Simulation summary

* orthorhombic Ba1 Ni1 Si3 (space group Cmcm): DFT-r2SCAN width of hyperbolic range 0.00 eV, mean interband ε2 from 800 to 2500 nm 34
* CaPd8 (space group I4/mmm): DFT-r2SCAN width of hyperbolic range 0.00 eV, mean interband ε2 from 800 to 2500 nm 41
* orthorhombic Cu1 Sc1 (space group Cmcm): DFT-r2SCAN width of hyperbolic range 0.00 eV, mean interband ε2 from 800 to 2500 nm 47
* Ba2RhGa (space group R3m): r2SCAN+rVV10 width of hyperbolic range 0.00 eV, mean interband ε2 from 800 to 2500 nm 23
* rhombohedral Au1 Ca2 Pd3 (space group R-3m): DFT-r2SCAN width of hyperbolic range 0.00 eV, mean interband ε2 from 800 to 2500 nm 33
* hexagonal Cu3 Ni2 Y1 (space group P6/mmm): DFT-r2SCAN width of hyperbolic range 0.00 eV, mean interband ε2 from 800 to 2500 nm 50
* In8Ga3Sn4 (space group P-4m2): DFT-r2SCAN width of hyperbolic range 0.00 eV, mean interband ε2 from 800 to 2500 nm 113
* tetragonal La2 O1 Sc2 (space group P4/mmm): DFT-r2SCAN width of hyperbolic range 0.00 eV, mean interband ε2 from 800 to 2500 nm 33
* AuBiAs2 (space group C2/m): DFT-r2SCAN width of hyperbolic range 0.00 eV, mean interband ε2 from 800 to 2500 nm 30
* rhombohedral Rh3 Si7 Y1 (space group R-3c): DFT-r2SCAN width of hyperbolic range 0.00 eV, mean interband ε2 from 800 to 2500 nm 16
* rhombohedral Ga1 O2 Sn1 (space group R-3m): DFT-r2SCAN width of hyperbolic range 2.34 eV, mean interband ε2 from 800 to 2500 nm 3.7
* tetragonal ordered LaAu2Ga0.5Al1.5 (space group P-4m2): DFT-r2SCAN width of hyperbolic range 0.00 eV, mean interband ε2 from 800 to 2500 nm 31
* orthorhombic Ag2 Br4 Na1 (space group Imma): r2SCAN+rVV10 width of hyperbolic range 0.21 eV, mean interband ε2 from 800 to 2500 nm 4.6
* Nb12PtGa3 (space group Pmmm): DFT-r2SCAN width of hyperbolic range 0.00 eV, mean interband ε2 from 800 to 2500 nm 60
* monoclinic Ag8 Mg1 Sn2 (space group C2/m): DFT-r2SCAN width of hyperbolic range 0.00 eV, mean interband ε2 from 800 to 2500 nm 52
* tetragonal Ga5 Pd1 Sc1 (space group P4/mmm): DFT-r2SCAN width of hyperbolic range 0.00 eV, mean interband ε2 from 800 to 2500 nm 29
* monoclinic As1 Se1 Sn4 Te2 (space group P2/m): r2SCAN+rVV10 width of hyperbolic range 0.00 eV, mean interband ε2 from 800 to 2500 nm 26
* orthorhombic Bi2 Ga1 In4 (space group Cmmm): r2SCAN+rVV10 width of hyperbolic range 0.00 eV, mean interband ε2 from 800 to 2500 nm 59
* hexagonal Al1 Mg6 Zn1 (space group P-6m2): DFT-r2SCAN width of hyperbolic range 0.00 eV, mean interband ε2 from 800 to 2500 nm 80
* tetragonal Ce1 Si2 (space group I4_1/amd): DFT-r2SCAN width of hyperbolic range 0.00 eV, mean interband ε2 from 800 to 2500 nm 39
* rhombohedral Al3 Ni4 Sc1 (space group R-3m): DFT-r2SCAN width of hyperbolic range 0.00 eV, mean interband ε2 from 800 to 2500 nm 20
* tetragonal Al8 Hf1 (space group I4/mmm): DFT-r2SCAN width of hyperbolic range 0.00 eV, mean interband ε2 from 800 to 2500 nm 102
* rhombohedral Al2 Ga1 Ge1 (space group R3m): DFT-r2SCAN width of hyperbolic range 0.00 eV, mean interband ε2 from 800 to 2500 nm 38
* rhombohedral Co2 Pd3 (space group R-3m): DFT-r2SCAN width of hyperbolic range 0.00 eV, mean interband ε2 from 800 to 2500 nm 54
* monoclinic Bi2 Pd1 Rh1 Sr1 (space group P2_1/m): r2SCAN+rVV10 width of hyperbolic range 0.00 eV, mean interband ε2 from 800 to 2500 nm 32
* orthorhombic Au1 Nb1 (space group Cmme): DFT-r2SCAN width of hyperbolic range 0.00 eV, mean interband ε2 from 800 to 2500 nm 36
* La2IrZn2 (space group C2/m): DFT-r2SCAN width of hyperbolic range 0.00 eV, mean interband ε2 from 800 to 2500 nm 37
* orthorhombic Pd1 Sc1 (space group Cmcm): DFT-r2SCAN width of hyperbolic range 0.00 eV, mean interband ε2 from 800 to 2500 nm 25
* Ba3In8Ge3 (space group Immm): DFT-r2SCAN width of hyperbolic range 0.00 eV, mean interband ε2 from 800 to 2500 nm 52
* monoclinic Ca2 Ga3 Pd1 (space group Cm): DFT-r2SCAN width of hyperbolic range 0.00 eV, mean interband ε2 from 800 to 2500 nm 34
* CaMgCu2Ga2 (space group P-3m1): DFT-r2SCAN width of hyperbolic range 0.86 eV, mean interband ε2 from 800 to 2500 nm 23
* Ti2Ta6W (space group P-3m1): DFT-r2SCAN width of hyperbolic range 0.00 eV, mean interband ε2 from 800 to 2500 nm 57